In the lab, MnSiO3 (rhodonite, P-1) shows a heat capacity of 86.36 J/(mol K) (298 K). We ran r2SCAN+U, quasi-harmonic to first order, at constant pressure, with the electrons' part, if any on pyroxmangite (MnSiO3) (P-1) and found that its r2SCAN+U isobaric heat capacity at 300 K is 86.0 J/(mol K). We ran r2SCAN+U, quasi-harmonic to first order, at constant pressure, with the electrons' part, if any on Mn3CaO4 (No. 221) and found that its r2SCAN+U isobaric heat capacity at 300 K is 176.0 J/(mol K). Experiment gives Al2MnO4 (Fd-3m) a heat capacity of 30.2 cal/(mol K) (spinel, 298 K). When Al2MnO4 spinel is calculated with r2SCAN+U, quasi-harmonic to first order, at constant pressure, with the electrons' part, if any, the r2SCAN+U isobaric heat capacity at 300 K is 121.8 J/(mol K). When Li3CrF6 (R3) is calculated with r2SCAN+U, quasi-harmonic to first order, at constant pressure, with the electrons' part, if any, the r2SCAN+U isobaric heat capacity at 300 K is 210 J/(mol K). Experiment gives VO2 (P21/c) a heat capacity of 59 J/(mol K) (298 K). When VO2 (C2) is calculated with r2SCAN+U, quasi-harmonic to first order, at constant pressure, with the electrons' part, if any, the r2SCAN+U isobaric heat capacity at 300 K is 57.0 J/(mol K). We ran r2SCAN+U, quasi-harmonic to first order, at constant pressure, with the electrons' part, if any on CrBO3 (No. 62) and found that its r2SCAN+U isobaric heat capacity at 300 K is 75.0 J/(mol K). When V4MgCu3O14 (No. 1) is calculated with r2SCAN+U+rVV10, quasi-harmonic to first order, at constant pressure, with the electrons' part, if any, the r2SCAN+U isobaric heat capacity at 300 K is 403 J/(mol K). Measurements on V2O3 (R-3c) find a heat capacity of 24.83 cal/(mol K) (298 K). We ran r2SCAN+U, quasi-harmonic to first order, at constant pressure, with the electrons' part, if any on V2O3 (No. 15) and found that its r2SCAN+U isobaric heat capacity at 300 K is 93.5 J/(mol K). When 2H delafossite AlCuO2 is calculated with r2SCAN+U, quasi-harmonic to first order, at constant pressure, with the electrons' part, if any, the r2SCAN+U isobaric heat capacity at 300 K is 71.2 J/(mol K). Measurements on TiMnO3 (R-3) find a heat capacity of 99.82 J/(mol K) (298 K). When pyrophanite (TiMnO3) is calculated with r2SCAN+U, quasi-harmonic to first order, at constant pressure, with the electrons' part, if any, the r2SCAN+U isobaric heat capacity at 300 K is 97.5 J/(mol K). When ilmenite-type MnNiO3 (No. 148) is calculated with r2SCAN+U, quasi-harmonic to first order, at constant pressure, with the electrons' part, if any, the r2SCAN+U isobaric heat capacity at 300 K is 90.5 J/(mol K). When MnCo2NiAg4O8 (No. 10) is calculated with r2SCAN+U, quasi-harmonic to first order, at constant pressure, with the electrons' part, if any, the r2SCAN+U isobaric heat capacity at 300 K is 310 J/(mol K).